First-principles data

[r²SCAN+rVV10] RbZn3Sb3 [No. 69]: conventional cell volume (56 atoms) = 1657 Å³
[DFT-r2SCAN] VCuAl2 [P4/mmm]: conventional cell volume = 53.70 Å³, number of atoms in the cell = 4
[r²SCAN+rVV10] Ta2Al [No. 189]: conventional cell volume (Z = 2) = 103.6 Å³
[DFT-r2SCAN] Ba2Cd2O2SeTe [No. 156]: conventional cell volume (8 atoms) = 215.2 Å³, volume per atom = 26.91 Å³